Calculated properties

1. monoclinic Mg2Pb2PAs3 (space group No. 5): HSE06 volume of the unit cell 454.2 Å³, number of formula units Z 2, volume per atom 28.39 Å³
2. CoGe (space group F-43m): PBEsol volume of the unit cell (Z = 4) 140.6 Å³
3. monoclinic Mg3ZnO4 (space group No. 12): LDA unit-cell volume 147.0 Å³, number of formula units Z 2
4. tetragonal LaZnSbS (space group No. 129): r²SCAN unit cell volume (Z = 2) 204.9 Å³, volume per atom 25.61 Å³
5. monoclinic AgCuS2 (space group No. 14): r²SCAN volume of the unit cell 143.6 Å³, number of formula units Z 2
6. SnGe2Si2 (space group Cm): PBEsol unit-cell volume 469.9 Å³, number of formula units Z 4, volume per atom 23.50 Å³
7. HoRhZn (space group Pnma): r²SCAN cell volume 219.8 Å³, number of atoms in the cell 12, volume per atom 18.32 Å³
8. tetragonal Ni14ZnSn (space group No. 123): r²SCAN conventional cell volume 179.2 Å³, number of formula units Z 1
9. orthorhombic chrome carbide (Cr3C2) (space group No. 63): r²SCAN unit cell volume 176.2 Å³, number of atoms in the cell 20, volume per atom 8.811 Å³
10. monoclinic Ge4S3Se (space group No. 12): r²SCAN volume of the conventional unit cell 323.4 Å³, number of atoms in the cell 16
11. zinc-blende cadmium telluride: PBE cell volume 289.8 Å³, number of atoms in the cell 8
12. monoclinic InAlN2 (space group No. 6): PET-OMat-S (machine-learned potential) unit-cell volume 129.4 Å³, number of formula units Z 3
13. orthorhombic InGaO3 (space group No. 33): r²SCAN volume of the unit cell 475.6 Å³, number of atoms in the cell 40
14. NiIrCo (space group P3m1): PET-OMat-S (machine-learned potential) unit-cell volume (3 atoms) 37.27 Å³
15. cubic PdNiIn2 (space group No. 225): HSE06 unit cell volume 262.3 Å³, number of formula units Z 4
16. YSc2N3 (space group Cmcm): r²SCAN unit-cell volume (Z = 4) 301.0 Å³, volume per atom 12.54 Å³
17. monoclinic Sn6SSe3Te2 (space group No. 12): PBEsol volume of the conventional unit cell (Z = 2) 658.8 Å³, volume per atom 27.45 Å³
18. hexagonal germanium disulfide (GeS2) (space group No. 180): r²SCAN+rVV10 conventional cell volume 524.2 Å³, number of formula units Z 6
19. orthorhombic SrCo2CO (space group No. 69): PET-OMat-S (machine-learned potential) (remark: doubtful: it relaxed to a cell whose proportions differ from the given one's by over 8%) volume of the unit cell 631.3 Å³, number of formula units Z 8
20. tetragonal Nb3Ga2 (space group No. 127): PBE unit-cell volume 169.5 Å³, number of atoms in the cell 10
21. orthorhombic Ti2Nb3Ge3 (space group No. 63): r²SCAN unit cell volume 521.3 Å³, number of atoms in the cell 32, volume per atom 16.29 Å³
22. monoclinic Pb5SnTe6 (space group No. 12): r²SCAN volume of the unit cell 827.9 Å³, number of atoms in the cell 24
23. rhombohedral Nd2Fe15Co2 (space group No. 166): r²SCAN cell volume V (hexagonal axes, Z = 3) 800.9 Å³
24. tetragonal PbSiGe2 (space group No. 115): MACE-MPA-0 (machine-learned potential) cell volume (16 atoms) 420.2 Å³
25. B2 TiRu: PBE unit cell volume 29.40 Å³, number of formula units Z 1, volume per atom 14.70 Å³
26. rhombohedral Ru4Ge3Si (space group No. 146): SCAN volume of the unit cell (hexagonal axes, 24 atoms) 330.8 Å³
27. trigonal BaCa2Br6 (space group No. 162): PET-MAD-S 1.6 (machine-learned potential) cell volume (Z = 1) 332.3 Å³
28. cubic Mg4Se3S (space group No. 221): rev-vdW-DF2 unit-cell volume (8 atoms) 157.7 Å³
29. CuZnO2 (space group P3m1): SevenNet-0 (machine-learned potential) cell volume 48.25 Å³, number of atoms in the cell 4
30. monoclinic Be(OH)F (space group No. 9): PBEsol unit-cell volume 138.7 Å³, number of atoms in the cell 16
31. monoclinic Ba2SrMoO6 (space group No. 14): r²SCANh cell volume (Z = 2) 313.2 Å³
32. orthorhombic YAgS2 (space group No. 19): PET-OMat-S (machine-learned potential) volume of the conventional unit cell (Z = 4) 356.9 Å³